First-principles data

Calculations on Cs4KGdTe4 (cesium potassium gadolinium telluride) (space group #23) with PBE yield a total spin moment per formula unit of 7.0 μB. With r²SCAN, we obtain for BaLaF5 (barium lanthanum fluoride) (space group #166) a magnetic moment of 0.00 μB/formula unit. With HSE06, we obtain for PdFe2Te4 (palladium iron telluride) (space group #12) (remark: another spin order may be lower) a net moment per formula unit of 5.41 μB. With PBE, we obtain for YPd2Cu3 (space group P6/mmm) a total magnetic moment of 0.00 μB per formula unit. With r²SCAN, we obtain for intermetallic SrLaZnTl (space group #63) (remark: the magnetic order is undecided) a total magnetization of 0.00 μB per formula unit. Calculations on wurtzite MnO with r2SCAN+U yield a net magnetic moment of 0.00 μB/formula unit. With r2SCAN+rVV10, we obtain for SrCaNi4F12 (strontium calcium nickel fluoride) (space group #12) (remark: another spin order may be lower) a total spin moment of 8.00 μB per formula unit. Calculations on Ba2Mg15Al2 (space group R-3m) with r²SCAN yield a total magnetic moment of 0.00 μB per formula unit. Calculations on Na3CoO2 (sodium cobalt oxide) (space group #136) with HISS (remark: other calculations of this phase find no net moment) yield a magnetic moment per formula unit of 2.00 μB. Calculations on Ti3VIn2 (space group Amm2) with r²SCAN (remark: doubtful) yield a net magnetic moment of 0.29 μB per formula unit. Calculations on intermetallic ZrCu4Zn (space group #216) with r²SCAN yield a magnetic moment of 0.00 μB per formula unit. With PBEsol, we obtain for intermetallic LiRuAl2 (space group #123) a magnetic moment of 0.00 μB/formula unit. With PBEsol, we obtain for intermetallic Pd4NiPt4 (space group #139) a total spin moment per formula unit of 2.51 μB. With r²SCAN, we obtain for Y2Ti3O8Cl2 (space group #60) a magnetic moment per formula unit of 0.00 μB. Calculations on AsNiO3 (space group #62) with r²SCAN (remark: not the ground state) yield a total magnetic moment per formula unit of 1.39 Bohr magnetons. Calculations on Cs3NiO3 (cesium nickel oxide) (space group #12) with r2SCAN+U yield a magnetic moment per formula unit of 0.00 μB. Calculations on CrTiTaN3 (chromium titanium tantalum nitride) (space group #164) with LDA (remark: another spin order may be lower) yield a total spin moment per formula unit of 1.91 μB. With r2SCAN+rVV10, we obtain for Sc2S (space group P4/nmm) (remark: the magnetic order is undecided) a total magnetic moment of 0.00 μB per formula unit. Calculations on Zn5In2Te8 (zinc indium telluride) (space group #3) with r2SCAN+rVV10 yield a net moment of 0.00 μB/formula unit. With r²SCAN, we obtain for Cu3Se4 (space group Amm2) a net magnetic moment of 0.00 μB per formula unit. With r²SCAN, we obtain for intermetallic Nb2TcBe (space group #225) a total spin moment of 0.00 μB/formula unit. With r²SCAN, we obtain for CrCoIrPdPtZn3 (space group #99) a magnetic moment of 1.82 μB/formula unit. Calculations on V5Se4 (vanadium selenide) (space group #12) with r²SCAN yield a magnetic moment per formula unit of 0.00 μB. Calculations on Zr2Co2Ge (space group C2/c) with r²SCAN yield a total magnetic moment of 0.00 μB per formula unit.